Task: estimate the LAK result for the (110) surface of GeSe2 in I-42d (15.0 Å film).
Answer: calculated band gap 1.87 eV
In experiments on bulk GeSe2 (amorphous), the optical gap is 2.24 eV (298 K, approximate).

Task: estimate the GW (G0W0 from PBE) result for Al2AsSb in P-4m2 ((001) in-plane biaxial strain of -2%).
Answer: calculated band gap 1.35 eV

Task: estimate the DFT (r2SCAN) result for BaNiP2 in Cmcm.
Answer: calculated band gap 0.47 eV

Q: What does hybrid DFT (HSE06) give for a sheet of ZrTiSe2Te2 (+0.75% biaxial strain in its plane)?
A: The calculated band gap is 0.00 eV.

Task: estimate the DD-r²SCANH with spin-orbit coupling result for KSrCeBiO6 in F-43m.
Answer: calculated band gap 4.29 eV

Q: What does hybrid DFT (HSE06) give for PtS4SnTl2 in I4/mcm?
A: The calculated band gap is 1.02 eV.

Q: What does r²SCAN+U give for F12Fe2Li3Mn in Imm2?
A: The calculated band gap is 1.33 eV.

Q: What does hybrid DFT (HSE06) give for CuAl2SbTe2 in I-4m2?
A: The calculated band gap is 1.46 eV.

Task: estimate the hybrid DFT (HSE06) result for Pb2GaCl7 in Cmc21.
Answer: calculated band gap 4.86 eV

Q: What does hybrid DFT (HSE06) give for F6LuNa3 in Cm?
A: The calculated band gap is 8.58 eV.

Q: What does DFT (r2SCAN) give for BaSrCe2O6 in P21/m?
A: The calculated band gap is 2.54 eV.

Task: estimate the hybrid DFT (HSE06) result for Al11Cs16Lu5O32 in P1.
Answer: calculated band gap 4.77 eV